Calculated properties

compound & space group & method & remark & energy per atom referenced to the I-4m2 atomic arrangement [meV per atom] \\
\hline
CrHfCN & Imma & RPA@PBEsol & doubtful: it includes the strain energy of another functional's geometry & -5.890 \\